Task: estimate the PET-OMat-S (machine-learned potential) result for RuNi$_3$Cu$_2$Al$_4$ (P3m1).
Answer: unit cell volume 138.6 Å³ and number of atoms in the cell 10

Task: estimate the r²SCAN result for Zn2NiO4 (P4122).
Answer: unit cell volume (Z = 4) 281.1 Å³

Q: What does BEEF-vdW give for ScCuRhSi$_2$ (F222)?
A: The unit cell volume (20 atoms) is 305.1 Å³.

Task: estimate the EAM (force field) result for TiTa$_3$Co$_7$Cu (P3m1).
Answer: unit cell volume 156.7 Å³ and number of formula units Z 1

Q: What does r2SCAN+rVV10 give for Rb$_5$I$_3$BrCl (Imm2)?
A: The unit cell volume is 884.6 Å³ and the number of formula units Z is 2.

Q: What does SCAN+rVV10 give for Ga$_7$P$_2$As$_2$Sb$_3$ (I$\bar{4}$m2)?
A: The unit cell volume is 678.0 Å³ and the number of formula units Z is 2.

Q: What does MACE-MPA-0 (machine-learned potential) give for Sc$_2$HfO (P6$_3$/mmc)?
A: The unit cell volume (Z = 2) is 136.7 Å³.

Q: What does rev-vdW-DF2 give for TaWTe4 (P-6m2)?
A: The unit cell volume is 158.9 Å³, the number of formula units Z is 1 and the volume per atom is 26.49 Å³.

Q: What does PBEsol give for CdZr6N4 (Cmcm)?
A: The unit cell volume is 635.8 Å³ and the number of atoms in the cell is 44.

Task: estimate the AM05 result for Mg$_2$AlBiO$_6$ (R3).
Answer: unit cell volume (hexagonal axes, Z = 3) 322.7 Å³

Task: estimate the PET-MAD-S 1.6 (machine-learned potential) result for Zr$_2$MoW$_3$N$_6$ (Cm).
Answer: unit cell volume 259.2 Å³, number of atoms in the cell 24 and volume per atom 10.80 Å³

Task: estimate the WC result for germanium oxide (P6$_3$22).
Answer: unit cell volume (12 atoms) 207.6 Å³

Task: estimate the r²SCAN result for Zr$_4$O$_5$N$_2$ (I4cm).
Answer: unit cell volume (88 atoms) 1052 Å³

Q: What does PBE give for K$_2$PtSe$_2$ (Immm)?
A: The unit cell volume (10 atoms) is 282.6 Å³.

Q: What does PBE give for Rh$_2$As$_3$ (Pbcn)?
A: The unit cell volume (Z = 4) is 355.4 Å³.

Q: What does optB86b-vdW give for TiTeSe$_4$ (C2/m)?
A: The unit cell volume (24 atoms) is 616.6 Å³.

Task: estimate the HSE06 result for Mg$_4$ZnSe$_5$ (R3m).
Answer: unit cell volume (hexagonal axes) 771.5 Å³, number of formula units Z 3 and volume per atom 25.72 Å³

Q: What does r²SCAN give for strontium aluminosilicate (P$\bar{3}$)?
A: The unit cell volume is 177.8 Å³, the number of atoms in the cell is 13 and the volume per atom is 13.68 Å³.

Q: What does PBEsol give for NaSn$_2$As$_2$ (R$\bar{3}$m)?
A: The unit cell volume (hexagonal axes) is 381.9 Å³, the number of formula units Z is 3 and the volume per atom is 25.46 Å³.

Q: What does MACE-MPA-0 (machine-learned potential) give for titanium(IV) telluride (Fd$\bar{3}$m)?
A: The unit cell volume (48 atoms) is 1352 Å³ and the volume per atom is 28.16 Å³.

Task: estimate the PET-OMat-S (machine-learned potential) result for half-Heusler TaFeSb.
Answer: unit cell volume (Z = 4) 211.0 Å³

Task: estimate the r²SCAN result for SrPd$_2$InGa (P4/nmm).
Answer: unit cell volume (Z = 2) 214.5 Å³

Q: What does SOGGA11 give for SrPdIn$_2$Ga$_2$ (Cmc2$_1$)?
A: The unit cell volume (24 atoms) is 576.7 Å³.

Task: estimate the r2SCAN+rVV10 result for Ca$_4$CoHf$_5$Ti$_5$TaO$_{28}$ (P1).
Answer: unit cell volume 512.6 Å³, number of formula units Z 1 and volume per atom 11.65 Å³

Task: estimate the r2SCAN+rVV10 result for NiAuSn2 (P-3m1).
Answer: unit cell volume 77.24 Å³ and number of atoms in the cell 4

Q: What does r²SCAN give for HfTi2IrSi4 (Pm)?
A: The unit cell volume is 119.7 Å³, the number of formula units Z is 1 and the volume per atom is 14.96 Å³.

Q: What does r2SCAN+D3(BJ) give for C3H6N2S (P21/c)?
A: The unit cell volume (96 atoms) is 883.6 Å³.

Q: What does r²SCAN give for K$_4$Li$_5$Au (I4/mmm)?
A: The unit cell volume (Z = 2) is 787.2 Å³ and the volume per atom is 39.36 Å³.

Task: estimate the r2SCAN+rVV10 result for Cs$_4$Sn$_3$Br$_{12}$ (R$\bar{3}$m).
Answer: unit cell volume (hexagonal axes, Z = 3) 2093 Å³

Q: What does PBE give for TiPdSi$_2$ (Pmc2$_1$)?
A: The unit cell volume is 119.9 Å³ and the number of formula units Z is 2.

Q: What does PBEsol+D3(BJ) give for Cd2HgSe3 (Imm2)?
A: The unit cell volume (12 atoms) is 329.7 Å³.

Q: What does PBE give for lonsdaleite (carbon) (P6$_3$/mmc)?
A: The unit cell volume is 22.94 Å³ and the number of atoms in the cell is 4.